According to LDA, MnNiAs2S6 [C2] (remark: another spin order may be lower) has a net moment of 1.06 μB/formula unit.
At the r2SCAN level, NiInO3 [No. 62] shows a net magnetic moment of 1.0 μB per formula unit.
According to r2SCAN, Ca3NbO5 [No. 12] has a net magnetic moment of 0.00 μB/formula unit.
At the N12 level, B20-type manganese monogermanide (remark: other calculations of this phase find no net moment) shows a total magnetic moment of 1.49 μB per formula unit.
According to r2SCAN, Li2Sn [No. 164] has a total magnetic moment of 0.00 μB per formula unit.
At the r2SCAN level, AuGeAs [No. 5] shows a magnetic moment of 0.00 μB per formula unit.
At the r2SCAN level, rock-salt magnesium telluride shows a net magnetic moment of 0.00 μB per formula unit.
At the r2SCAN level, LaCr2Al20 [No. 227] shows a magnetic moment of 3.18 μB per formula unit.
At the r2SCAN level, RbEuS2 [No. 166] shows a net magnetic moment of 6.01 μB per formula unit.
At the r2SCAN level, YCu3O4 [Pm-3n] shows a net moment of 0.00 μB per formula unit.
At the TM level, MnFe2Co3 [No. 123] shows a total magnetic moment per formula unit of 13.86 μB.
At the r2SCAN level, Li47TcO23N [No. 6] shows a net magnetic moment of 0.00 μB per formula unit.
According to PBEsol, Fe3Ni3Se4 [Cm] (remark: another spin order may be lower) has a net magnetic moment of 8.94 μB/formula unit.
At the HSE06 level, AgMnTiTe4 [Imma] shows a total spin moment per formula unit of 0.00 μB.
At the r2SCAN level, TiTaAlC [P63mc] shows a net moment of 0.00 μB/formula unit.
At the HSE06 level, Ba17Cr12SnS36 [No. 1] (remark: the magnetic order is undecided) shows a total magnetic moment of 6.00 μB per formula unit.
According to r2SCAN, NbWFe4 [No. 216] has a total spin moment of 9.73 μB per formula unit.
At the r2SCAN+rVV10 level, NaLaAu2As2 [No. 58] shows a magnetic moment of 0.00 μB/formula unit.
At the HSEsol level, chalcopyrite copper aluminum ditelluride shows a net magnetic moment of 0.00 μB/formula unit.
At the r2SCAN level, NiHfS2 [No. 156] shows a magnetic moment per formula unit of 0.00 μB.
According to AM05, CaCu5-type YCo5 has a total magnetic moment per formula unit of 7.09 μB.
At the r2SCAN level, RbSCN [R3m] shows a magnetic moment of 0.00 μB per formula unit.
At the r2SCAN+rVV10 level, RbY2Te5 [No. 42] (remark: the magnetic order is undecided) shows a magnetic moment of 0.00 μB per formula unit.
According to r2SCAN+rVV10, LiVP2Se6 [No. 5] (remark: the magnetic order is undecided) has a net magnetic moment per formula unit of 2.0 μB.
At the optB86b-vdW level, PdPtTe3 [No. 166] shows a magnetic moment of 0.00 μB/formula unit.
At the r2SCAN level, NbPdP8 [P-31c] shows a magnetic moment of 0.71 μB/formula unit.
At the r2SCAN+rVV10 level, Ag2SbTe3 [No. 164] shows a net magnetic moment of 0.00 μB per formula unit.
According to r2SCAN, TaRu3B [No. 221] has a magnetic moment per formula unit of 0.00 μB.
At the r2SCAN level, CsCrF4 [No. 189] shows a magnetic moment of 0.00 μB/formula unit.
At the r2SCAN+rVV10 level, Na2Zr6N7 [P-3m1] shows a net magnetic moment of 0.00 μB/formula unit.
At the LAK level, K2SrP6 [No. 191] shows a net magnetic moment of 0.00 μB/formula unit.
According to r2SCAN, C6H18Cr2N12 [R-3] (remark: another spin order may be lower) has a magnetic moment per formula unit of 6.00 μB.